Simulation summary

Q: What does DD-RSH-CAM, with the vacuum from r²SCAN+rVV10 give for the (0001) facet of trigonal Zr2N2ClF [#164]?
A: The surface ionization energy (IE) calculated with the DD-RSH-CAM hybrid functional is 7.68 eV and the surface electron affinity (EA) from the DD-RSH-CAM hybrid functional is 4.09 eV.